SG4 run on InAlPBi in P-4m2 finished: theoretical band gap = 0.00 eV